Computed values

We ran vdW-DF-cx on Cu<sub>2</sub>Al<sub>3</sub> [P-3m1] and found that its unit-cell volume is 74.47 Å³ and its number of atoms in the cell is 5. When AuCu3-type YTl3 [Pm-3m] is calculated with DFT-r2SCAN, the cell volume V is 106.0 Å³ and the number of atoms in the cell is 4. When CH<sub>2</sub> [P2<sub>1</sub>/m] is calculated with HSE06+D3, the unit-cell volume (6 atoms) is 43.68 Å³. When MgCdSe2 [R3m] is calculated with MACE-MPA-0 (machine-learned potential), the unit cell volume (hexagonal axes) is 687.6 Å³ and the number of atoms in the cell is 24. When NiSnSb<sub>2</sub> [P3m1] is calculated with SevenNet-0 (machine-learned potential) (remark: doubtful: it relaxed to a cell whose proportions differ from the given one's by over 8%), the cell volume V is 114.8 Å³, the number of atoms in the cell is 4 and the volume per atom is 28.70 Å³. We ran CHGNet 0.3.0 (machine-learned potential) on Ti<sub>2</sub>Ge [P-62m] and found that its unit cell volume is 147.2 Å³, its number of formula units Z is 3 and its volume per atom is 16.35 Å³. We ran r2SCAN+rVV10 on Rb<sub>3</sub>Pb<sub>2</sub>Br<sub>3</sub>Cl<sub>4</sub> [Imm2] and found that its volume of the unit cell (Z = 2) is 890.2 Å³. When Ba2Ag2AsP [P-6m2] is calculated with DFT-PBEsol (remark: doubtful: it relaxed to a cell whose proportions differ from the given one's by over 8%), the unit-cell volume is 155.2 Å³ and the number of atoms in the cell is 6.